DFT results

| crystal | symmetry | case | method | result |
|---|---|---|---|---|
| HfTaNbC$_{3}$ | Imm2 | under uniaxial strain of -1.5% in the [100] direction | r²SCAN | lowest zone-centre optic mode frequency (negative when imaginary) 133.4 cm⁻¹ |
| LaYO$_{4}$ | P1 | +4.5% (010) biaxial strain | r²SCAN | lowest zone-centre optic mode frequency (negative when imaginary) 105.0 cm⁻¹; ⟨ε$_{∞}$⟩ 3.909; zero-frequency electronic refractive index (directional average) 1.977 |
| GaSb | - | strained +2.25% in shear between [110] and [001] | vdW-DF-C09 | lowest zone-centre optic mode frequency (negative when imaginary) 222.8 cm⁻¹ |
| Cr$_{2}$Mn$_{3}$Al | P4/mmm | under an applied pressure of 10 GPa | PET-OMat-S (machine-learned potential) | lowest zone-centre optic mode frequency (negative when imaginary) 147.2 cm⁻¹ |